| Crystal | Space group | Functional | Result |
|---|---|---|---|
| Ir1 Ni3 Zn1 | P2_1/c | r2SCAN meta-GGA | field gradient Vzz (Zn) 2.68 ×10²¹ V/m²; field gradient's asymmetry (Zn) 0.75; quadrupole coupling size (Zn) 7.91 MHz; highest NQR line (Zn) 2.18 MHz |
| Br1 In1 O3 Te1 | P2_1/c | r²SCAN+rVV10 | field gradient Vzz (Br) -21.0 ×10²¹ V/m²; field gradient's asymmetry (Br) 0.36; quadrupole coupling size (Br) 157 MHz; highest NQR line (Br) 80.0 MHz |
| LaCuGeN | P4/nmm | r2SCAN meta-GGA | field gradient Vzz (N) 2.32 ×10²¹ V/m²; field gradient's asymmetry (N) 0.00; quadrupole coupling size (N) 1.14 MHz; highest NQR line (N) 0.858 MHz |
| Cl1 Li4 N1 | R-3m | r2SCAN meta-GGA | field gradient Vzz (N) 0.21 ×10²¹ V/m²; field gradient's asymmetry (N) 0.00; quadrupole coupling size (N) 0.103 MHz; highest NQR line (N) 0.077 MHz; field gradient Vzz (Cl) 0.92 ×10²¹ V/m²; field gradient's asymmetry (Cl) 0.00 |
| Ta7 V6 | R-3m | r2SCAN meta-GGA | field gradient Vzz (V) 2.53 ×10²¹ V/m²; field gradient's asymmetry (V) 0.23; quadrupole coupling size (V) 3.18 MHz; highest NQR line (V) 0.678 MHz |
| C6H8N2O4 | P2_1/c | r²SCAN+rVV10 | field gradient Vzz (N) -2.51 ×10²¹ V/m²; field gradient's asymmetry (N) 0.25; quadrupole coupling size (N) 1.24 MHz; highest NQR line (N) 1.01 MHz |
| CuAu-ordered copper aluminum disulfide | - | r2SCAN meta-GGA | field gradient Vzz (Cu) -1.88 ×10²¹ V/m²; field gradient's asymmetry (Cu) 0.00; quadrupole coupling size (Cu) 9.98 MHz; highest NQR line (Cu) 4.99 MHz; field gradient Vzz (Al) 0.63 ×10²¹ V/m²; field gradient's asymmetry (Al) 0.00 |
| Nb2NiS6 | C2/m | r²SCAN+rVV10 | field gradient Vzz (Ni) -8.07 ×10²¹ V/m²; field gradient's asymmetry (Ni) 0.20; quadrupole coupling size (Ni) 31.6 MHz; highest NQR line (Ni) 15.9 MHz; field gradient Vzz (Nb) -4.85 ×10²¹ V/m²; field gradient's asymmetry (Nb) 0.82 |
| BaAl(BO3)F2 (BABF) | P-62c | r2SCAN meta-GGA | field gradient Vzz (O) 6.52 ×10²¹ V/m²; field gradient's asymmetry (O) 0.29; quadrupole coupling size (O) 4.03 MHz; highest NQR line (O) 1.19 MHz; field gradient Vzz (F) 4.66 ×10²¹ V/m²; field gradient's asymmetry (F) 0.00 |
| Ir3 K2 O12 Pa1 | C2 | r2SCAN meta-GGA | field gradient Vzz (K) -0.66 ×10²¹ V/m²; field gradient's asymmetry (K) 0.50; quadrupole coupling size (K) 0.961 MHz; highest NQR line (K) 0.500 MHz |
| H1 K6 Na15 Tl18 | Pm-3 | r2SCAN meta-GGA | field gradient Vzz (K) -2.05 ×10²¹ V/m²; field gradient's asymmetry (K) 0.09; quadrupole coupling size (K) 2.98 MHz; highest NQR line (K) 1.49 MHz; field gradient Vzz (H) 0.00 ×10²¹ V/m² |
| Sc3Ga5O12 | Ia-3d | r2SCAN meta-GGA | field gradient Vzz (Sc) 1.65 ×10²¹ V/m²; field gradient's asymmetry (Sc) 0.36; quadrupole coupling size (Sc) 8.78 MHz; highest NQR line (Sc) 1.86 MHz; field gradient Vzz (O) 4.17 ×10²¹ V/m²; field gradient's asymmetry (O) 0.59 |
| O2 Pb1 Zr2 | I4/mmm | r2SCAN meta-GGA | field gradient Vzz (O) 1.73 ×10²¹ V/m²; field gradient's asymmetry (O) 0.00; quadrupole coupling size (O) 1.07 MHz; highest NQR line (O) 0.322 MHz |
| Ba3 Mn2 O9 Pu1 | P-3m1 | r²SCAN+U | field gradient Vzz (Mn) 0.39 ×10²¹ V/m²; field gradient's asymmetry (Mn) 0.00; quadrupole coupling size (Mn) 3.09 MHz; highest NQR line (Mn) 0.928 MHz |
| La2Pd3Ag6 | P-62m | r2SCAN meta-GGA | field gradient Vzz (La) 0.80 ×10²¹ V/m²; field gradient's asymmetry (La) 0.00; quadrupole coupling size (La) 3.98 MHz; highest NQR line (La) 0.854 MHz; field gradient Vzz (Pd) -12.0 ×10²¹ V/m²; field gradient's asymmetry (Pd) 0.35 |
| Ag4 Be1 F6 | Cc | r2SCAN meta-GGA | field gradient Vzz (Be) 0.06 ×10²¹ V/m²; field gradient's asymmetry (Be) 0.76; quadrupole coupling size (Be) 0.077 MHz; highest NQR line (Be) 0.042 MHz |
| Ga3 Nb1 Ni12 | P4/mmm | r2SCAN meta-GGA | field gradient Vzz (Nb) 1.67 ×10²¹ V/m²; field gradient's asymmetry (Nb) 0.00; quadrupole coupling size (Nb) 12.9 MHz; highest NQR line (Nb) 2.16 MHz |
| B1 Ge2 Pt8 | C2/m | r2SCAN meta-GGA | field gradient Vzz (Ge) 10.3 ×10²¹ V/m²; field gradient's asymmetry (Ge) 0.70; quadrupole coupling size (Ge) 48.6 MHz; highest NQR line (Ge) 7.77 MHz; field gradient Vzz (B) -1.12 ×10²¹ V/m²; field gradient's asymmetry (B) 0.84 |
| Hg1 La1 Si1 | Cmcm | r2SCAN meta-GGA | field gradient Vzz (La) 1.98 ×10²¹ V/m²; quadrupole coupling size (La) 9.86 MHz; highest NQR line (La) 2.07 MHz; field gradient Vzz (Si) -2.97 ×10²¹ V/m² |
| Sr2Ag2Al | C2/m | r2SCAN meta-GGA | field gradient Vzz (Al) 1.38 ×10²¹ V/m²; field gradient's asymmetry (Al) 0.59; quadrupole coupling size (Al) 4.89 MHz; highest NQR line (Al) 1.38 MHz |
| Cs2 Cu1 F6 Li1 | P-3m1 | r2SCAN meta-GGA | field gradient Vzz (F) 12.3 ×10²¹ V/m²; field gradient's asymmetry (F) 0.16 |
| Al2 Sn2 Y3 | Immm | r2SCAN meta-GGA | field gradient Vzz (Al) 1.25 ×10²¹ V/m²; field gradient's asymmetry (Al) 0.34; quadrupole coupling size (Al) 4.44 MHz; highest NQR line (Al) 1.30 MHz; field gradient Vzz (Sn) 6.71 ×10²¹ V/m²; field gradient's asymmetry (Sn) 0.97 |
| Cl10 N1 Rb3 Re2 | I4/mmm | r²SCAN+rVV10 | field gradient Vzz (Re) -20.8 ×10²¹ V/m²; field gradient's asymmetry (Re) 0.00; quadrupole coupling size (Re) 978 MHz; highest NQR line (Re) 293 MHz; field gradient Vzz (N) -5.38 ×10²¹ V/m²; field gradient's asymmetry (N) 0.00 |
| PrIrP | I41md | r2SCAN meta-GGA | field gradient Vzz (P) -0.59 ×10²¹ V/m² |